Computed values

Task: estimate the MACE-MPA-0+D3(BJ) (machine-learned potential) result for B3N2P [#119] (-2% equibiaxial strain in (100)).
Answer: energy relative to the unstrained cell 8.496 meV/atom and mean in-plane stress, positive in tension -9.117 GPa

Task: estimate the PET-OMat-S (machine-learned potential) result for AlTlSSe [#160] (+2.25% biaxial strain in (0001), no Poisson relaxation).
Answer: energy relative to the unstrained cell 8.354 meV/atom and mean in-plane stress, positive in tension 2.540 GPa

Task: estimate the PBE+D3(BJ) result for ordered Si0.5Sn0.5 [#187] (-2.4% equibiaxial strain in (0001)).
Answer: energy relative to the unstrained cell 14.88 meV/atom and mean in-plane stress, positive in tension -3.798 GPa

Task: estimate the GGA-PBE result for ordered Mg0.75Hg0.25O [#65] (-2.25% biaxial strain in (100), no Poisson relaxation).
Answer: energy relative to the unstrained cell 12.50 meV/atom and mean in-plane stress, positive in tension -8.043 GPa